{"formula": "BeAlSiPN2", "sg": "Cc", "xc": "PBEsol", "unit-cell volume (Z = 4) [Å³]": 271.6, "volume per atom [Å³]": 11.32}
{"formula": "ZnCo3C", "sg": "Pm-3m, #221", "xc": "r2SCAN", "remark": "doubtful", "cell volume (Z = 1) [Å³]": 53.75, "volume per atom [Å³]": 10.75}